Simulation summary

crystal  symmetry  case  theory  remark  result
wurtzite CdO  P6$_{3}$mc, hexagonal  free holes  r2SCAN + spin-orbit coupling  The undoped crystal's own electrons and holes change the coefficient by 10 μV/K or more up to 10¹⁹ per cm³ at 300 K, up to 10²⁰ at 600 K and up to 10²⁰ at 900 K, and the second set's often at heavier doping and lower temperature too. Those values, of which some even have their sign reversed, hang on the gap, and on giving electrons and holes the same relaxation time. r2SCAN usually makes a gap too narrow. HSE06 gives these bands a gap of 1.10 eV  highest power factor over relaxation time (300 K) 11 ×10¹⁰ W/(m K² s); highest power factor over relaxation time (600 K) 30 ×10¹⁰ W/(m K² s); highest power factor over relaxation time (900 K) 51 ×10¹⁰ W/(m K² s)
Sr2PtSbO6  C2/m  (20-1) surface, ending in half a plane of O over half a plane of Sb, half a plane of O and Sr  r²SCAN  -  moment within spheres of topmost atoms (Pt) 0.35 μB
TaNiGe  Pnma  (100) surface, 12.4 Å film  r²SCAN  -  density of states within about 0.2 eV of the Fermi level 0.794 states/eV per atom
Pt$_{5}$Ge$_{2}$  C2/c, monoclinic  -  r²SCAN  -  resistivity times mean free path along worst axis 22.6 ×10⁻¹⁶ Ω m²
Mn$_{5}$Si$_{3}$  I4mm, tetragonal  -  r²SCAN  -  electrons per atom (filled shells, Mn 3d) 5.9; band centre from the Fermi level (filled shells, Mn 3d) -2.56 eV; electrons per atom (filled shells, Si 3p) 3.1; band centre from the Fermi level (filled shells, Si 3p) -4.83 eV
Sc2Cu4Ga3Al  P-4m2  -  r²SCAN  -  mean Bader charge (Sc) 1.60 e; mean Bader charge (Cu) -0.89 e; mean Bader charge (Ga) -0.38 e; mean Bader charge (Al) 1.48 e
Mg$_{2}$RuAl  P6$_{3}$/mmc, hexagonal  -  HSE06  -  density of states within about 0.2 eV of the Fermi level 0.475 states/eV per atom
(101) chalcopyrite AgInSe$_{2}$ surface  -  -  r²SCAN  -  surface energy 0.34 J/m2
Zr3Ta3N  Fd-3m  -  r²SCAN  -  mean Bader basin volume (Zr) 15.8 Å³; mean Bader basin volume (Ta) 21.7 Å³; mean Bader basin volume (N) 13.3 Å³
K$_{3}$VS$_{4}$  Pnma, orthorhombic  -  r2SCAN+rVV10  -  mean Bader charge (K) 0.83 e; mean Bader charge (V) 1.61 e; mean Bader charge (S) -1.02 e
HfZnAl$_{2}$  P4/mmm, tetragonal  -  PBEsol  -  shear modulus 84 GPa; Young's modulus 202 GPa
Ni$_{4}$IrSn  C2/m, monoclinic  -  r²SCAN  -  volume 12.6 Å³/atom